compound  space group  theory  result
HfRhPtIn  I-4m2  r2SCAN  formation energy relative to the convex hull 49 meV per atom; E_coh 5.84 eV/atom; density of states at the Fermi level 0.18 per eV per atom; band-structure Sommerfeld coefficient γ_band 1.72 mJ/(mol K²); ρ 14.42 g/cm^3; ΔE_f with SOC -0.869 eV/atom
Cr₅MoW₄  P4/mmm  r2SCAN  formation energy relative to the convex hull 154 meV per atom; E_coh 5.34 eV/atom; density of states at the Fermi level 0.44 per eV per atom; band-structure Sommerfeld coefficient γ_band 10.4 mJ/(mol K²); ρ 13.31 g/cm^3; ΔE_f with SOC 0.159 eV/atom
Ni₁₂WGe₃  P4/mmm  r2SCAN  formation energy relative to the convex hull 26 meV per atom; E_coh 4.89 eV/atom; density of states at the Fermi level 0.58 per eV per atom; band-structure Sommerfeld coefficient γ_band 21.9 mJ/(mol K²); ρ 10.25 g/cm^3; ΔE_f with SOC -0.174 eV/atom
Pd₂Sc₃  P4/mbm  r2SCAN  formation energy relative to the convex hull 56 meV per atom; E_coh 4.76 eV/atom; density of states at the Fermi level 0.69 per eV per atom; band-structure Sommerfeld coefficient γ_band 8.15 mJ/(mol K²); ρ 5.83 g/cm^3
ZnCr₂C  P6₃/mmc  r2SCAN  formation energy relative to the convex hull 73 meV per atom; E_coh 3.99 eV/atom; density of states at the Fermi level 0.51 per eV per atom; band-structure Sommerfeld coefficient γ_band 4.80 mJ/(mol K²); ρ 6.67 g/cm^3
RhRuCaAs₂  I4̄m2  r2SCAN  formation energy relative to the convex hull 4 meV per atom; E_coh 4.72 eV/atom; density of states at the Fermi level 0.38 per eV per atom; band-structure Sommerfeld coefficient γ_band 4.45 mJ/(mol K²); ρ 7.06 g/cm^3
Pt₃RhY₂Ge₄  P4̄m2  r2SCAN  formation energy relative to the convex hull 17 meV per atom; E_coh 5.58 eV/atom; density of states at the Fermi level 0.49 per eV per atom; band-structure Sommerfeld coefficient γ_band 11.5 mJ/(mol K²); ρ 10.62 g/cm^3; ΔE_f with SOC -0.943 eV/atom
CrP2  Cmc21  r2SCAN  formation energy relative to the convex hull 96 meV per atom; E_coh 3.75 eV/atom; density of states at the Fermi level 0.07 per eV per atom; band-structure Sommerfeld coefficient γ_band 0.54 mJ/(mol K²); ρ 4.93 g/cm^3
BiPd₅Se  P4/mmm  r2SCAN  formation energy relative to the convex hull 47 meV per atom; E_coh 3.83 eV/atom; density of states at the Fermi level 0.58 per eV per atom; band-structure Sommerfeld coefficient γ_band 9.59 mJ/(mol K²); ρ 11.14 g/cm^3; ΔE_f with SOC -0.181 eV/atom
Mn₂La₄As₅  P3̄m1  r2SCAN+rVV10  formation energy relative to the convex hull 0.0 meV per atom; E_coh 5.01 eV/atom; density of states at the Fermi level 0.30 per eV per atom; band-structure Sommerfeld coefficient γ_band 7.8 mJ/(mol K²); ρ 6.03 g/cm^3
Pt₂RhSc₄  R3̄m  r2SCAN  formation energy relative to the convex hull 0.0 meV per atom; E_coh 5.85 eV/atom; density of states at the Fermi level 0.37 per eV per atom; band-structure Sommerfeld coefficient γ_band 6.16 mJ/(mol K²); ρ 8.32 g/cm^3; ΔE_f with SOC -1.142 eV/atom
Nb₃GeB  Cmcm  r2SCAN  formation energy relative to the convex hull 77 meV per atom; E_coh 6.46 eV/atom; density of states at the Fermi level 0.31 per eV per atom; band-structure Sommerfeld coefficient γ_band 3.70 mJ/(mol K²); ρ 7.88 g/cm^3